Q: What does DFT-HSE06 give for LaMgBeH7 [P212121]?
A: The calculated minimum direct band gap is 3.81 eV.

Q: What does DFT-PBE give for alpha-Hf?
A: The density of states N(E) averaged over approximately E_F ± 0.2 eV is 0.788 states/eV per atom and the average band velocity magnitude at E_F is 4.007 10⁵ m/s.

Q: What does DFT-HSE06 give for InLiGeTe4 [I-4, No. 82]?
A: The calculated minimum direct band gap is 1.97 eV.

Task: estimate the DFT-r2SCAN result for MoSiC2 [R3m, No. 160].
Answer: density ρ 5.296 g cm⁻³, mean distance to the closest neighbouring atom 1.929 Å, length of lattice vector a 3.105 Å, lattice constant c 16.68 Å and average Mo-site bond length (4 nearest neighbors) 2.047 Å